First-principles data

Al–Ca–Si–O glass (22.3 at.% Al, 10.5 at.% Ca, 7.7 at.% Si and 59.4 at.% O) / r2SCAN+rVV10 (remark: a learned potential made the glass) / site-averaged Al Born charge 2.65 e / site-averaged Ca Born charge 2.36 e / site-averaged O Born charge -1.81 e / site-averaged Si Born charge 3.08 e
In–Ga–Zn–O glass (30.8 at.% In, 7.3 at.% Ga, 2.4 at.% Zn and 59.5 at.% O) / r2SCAN+rVV10 (remark: a learned potential made the glass) / site-averaged Ga Born charge 2.92 e / site-averaged In Born charge 3.24 e / site-averaged O Born charge -2.13 e / site-averaged Zn Born charge 2.18 e
Sn–In–Zn–O glass (23.5 at.% Sn, 8.7 at.% In, 4 at.% Zn and 63.9 at.% O) / r2SCAN+rVV10 (remark: a learned potential made the glass) / site-averaged In Born charge 3.36 e / site-averaged O Born charge -2.09 e / site-averaged Sn Born charge 4.08 e / site-averaged Zn Born charge 2.22 e
GeSe glass (atomic ratio Ge:Se = 5:95) / r2SCAN+rVV10 (remark: a learned potential made the glass) / site-averaged Ge Born charge 2.33 e / site-averaged Se Born charge -0.12 e
Hf–Mg–O glass (25.1 at.% Hf, 12.4 at.% Mg and 62.5 at.% O) / r2SCAN+rVV10 (remark: a learned potential made the glass) / site-averaged Hf Born charge 4.77 e / site-averaged Mg Born charge 2.16 e / site-averaged O Born charge -2.35 e
Hf–Y–O glass (19.5 at.% Hf, 16.6 at.% Y and 63.9 at.% O) / r2SCAN+rVV10 (remark: a learned potential made the glass) / site-averaged Hf Born charge 4.84 e / site-averaged O Born charge -2.48 e / site-averaged Y Born charge 3.86 e
AsSbSe glass (atomic ratio As:Sb:Se = 18:27:55) / r2SCAN+rVV10 (remark: a learned potential made the glass) / site-averaged As Born charge 1.13 e / site-averaged Sb Born charge 3.02 e / site-averaged Se Born charge -1.88 e